First-principles data

gamma-brass Cu₅Zn₈ was studied in r2SCAN+rVV10, where its unit cell volume (Z = 4) equals 658.3 Å³.
Within RPBE, alpha-InCl (remark: it relaxed far from the starting structure) is found to have a unit cell volume of 2945 Å³, a number of formula units Z of 32 and a volume per atom of 46.02 Å³.
Within rMS-RPBEl, Cu₆ZnAl [#187] is found to have a unit cell volume (Z = 1) of 96.53 Å³.
Within PBEsol, Ti₃MoC₂N₂ [#5] is found to have a unit cell volume of 155.2 Å³ and a number of formula units Z of 2.
ThFe2C2 [I4/mmm] was studied in r2SCAN, where its unit cell volume (Z = 2) equals 119.7 Å³.
Within PBE, Cs₅GdS₄ [#15] is found to have a unit cell volume of 1850 Å³ and a number of atoms in the cell of 40.
Within PBE+D3(BJ), NbWSn2S8 [Pmm2] is found to have a unit cell volume of 247.6 Å³, a number of atoms in the cell of 12 and a volume per atom of 20.64 Å³.
Within PBE, AuFeP [P-62m] is found to have a unit cell volume (Z = 3) of 138.2 Å³ and a volume per atom of 15.36 Å³.